Within HSE06, the (101) surface of Cs3CoCl5 (I4/mcm) (ending in half a plane of Cl over Cl and Cs, from the bulk band edges) is found to have a conduction band minimum below the vacuum level of 2.7 eV.
Within r2SCAN+U, K3Mn(AsO4)2 (C2/m) is found to have a ΔE_hull of 15 meV atom⁻¹ and a density ρ of 3.65 g/cm³.
tetragonal Sn(100)/cubic SrTiO3(100) was studied in r2SCAN+rVV10, where its shortest interatomic distance across the interface equals 2.23 Å and its interface dipole (ID) equals 2.40 eV.
Within r2SCAN+rVV10, Tl3Bi2NpSe6 (C2/m) is found to have a ΔE_hull of 3 meV atom⁻¹, a cohesive energy per atom of 3.56 eV per atom, a density ρ of 8.11 g/cm³ and a SOC-corrected formation energy of -0.692 eV per atom.
Within PBEsol+U, of the electrons alone, at long wavelengths, orthorhombic CaNb3O6 (No. 71) (remark: relaxed again into space group Imm2) is found to have a birefringence δ of 0.355 and a n of 3.386.
TaO2 (I41/a) was studied in r²SCAN, where its Fröhlich α (holes) equals 2.66, its polaron binding energy for holes equals 146 meV and its average LO phonon energy equals 53 meV.
Within r2SCAN with spin–orbit coupling, monoclinic ordered Hf0.5Ti0.5Se2 (No. 10) (remark: The undoped crystal's own electrons and holes change the coefficient by 10 μV/K or more up to 10¹⁹ per cm³ at 300 K, up to 10²⁰ at 600 K and up to 10²⁰ at 900 K, and the second set's often at heavier doping and lower temperature too. Those values hang on the overlap, and on giving electrons and holes the same relaxation time. r2SCAN can close a real gap. HSE06 gives these bands a gap of 0.27 eV) is found to have a 300 K thermoelectric power (TEP) without doping of 9 μV/K, a 600 K thermoelectric power (TEP) without doping of 13 μV/K and a 900 K thermoelectric power (TEP) without doping of 15 μV/K.
tetragonal Ni3InTe2 (No. 139) was studied in r²SCAN, where its ratio of absorption cross-section to particle volume for a small sphere suspended in water at wavelengths of 400 to 700 nm equals 19 μm²/μm³ and its ratio of absorption cross-section to particle volume for a small sphere suspended in water at wavelengths of 700 to 1350 nm equals 6.5 μm²/μm³.